Simulation summary

According to PBEsol, Ba₄N₂HBr (space group R3̄m, rhombohedral) (+1.5% biaxial strain in the (0001) plane) (remark: doubtful) has an average high-frequency dielectric constant of 6.230 and a n_∞ (orientational average) of 2.496.

At the PBEsol level, Ag₄TiTeS₃ (space group Cm, monoclinic) shows an average high-frequency dielectric constant of 9.042 and a n_∞ (orientational average) of 3.007.